DFT results

Nb3MoS8 in Cm | DFT-r2SCAN | DOS within ~0.4 eV of EF: 0.476 states/eV per atom
K2IrO2 in I4/mmm | DFT-r2SCAN | volume: 20.1 Å³/atom
NaPd2In in I4/mmm | DFT-r2SCAN | shear modulus μ: 36 GPa | E-modulus: 95 GPa
BeIBr in Pmm2 | rev-vdW-DF2 | net spin moment: 0.00 Bohr magnetons per atom
AgAuSn2 in P-3m1 | DFT-r2SCAN | DOS within ~0.2 eV of EF: 0.352 states/eV per atom | mean Fermi velocity ⟨vF⟩: 10.54 10⁵ m/s | Voigt–Reuss–Hill shear modulus: 20.84 GPa | modulus of elasticity (Hill average): 56.99 GPa | elastic constant C11: 95.74 GPa | elastic constant C12: 70.20 GPa
TiSnS4 in C2/m, sheet, 2 layers | PBE+D3(BJ) | cleaving energy: 0.41 J/m^2
ordered Sn0.5Ge0.5O2 in Cmmm | PBEsol on HSE06 bands + spin-orbit coupling | electron mobility averaged over all directions at room temperature: 382.3 cm²/Vs
PtCoO2 delafossite | DFT-PBEsol | DOS within ~0.2 eV of EF: 0.169 states/eV per atom | mean Fermi velocity ⟨vF⟩: 6.324 10⁵ m/s | directionally averaged bare plasma frequency: 4.598 eV | intraband plasma energy for polarisation parallel to the basal plane: 5.630 eV | directionally averaged resistivity–mean free path product: 21.56 10⁻¹⁶ Ω m² | ab-plane ρ × λ: 14.38 10⁻¹⁶ Ω m²
PtGe2 in Pnnm | DFT-PBE | D_calc: 10.33 g/cm^3 | E_hull (compound itself excluded from the hull): 4 meV/atom | cohesive energy per atom: 4.67 eV/atom | density of states at the Fermi level: 0.36 per eV per atom
K2CoO3 in C2/m | r²SCAN+U | calculated smallest valence-to-conduction band separation at the same k-point: 1.57 eV
HfZrTi2O8 in Pm, +1.5% shear strain between [001] and [010] | MACE-MPA-0 (machine-learned potential) | E_strain: 0.566 meV/atom | τ_shear: 0.626 GPa
α-LiMgP | DFT-HSE06 | calculated smallest valence-to-conduction band separation at the same k-point: 3.30 eV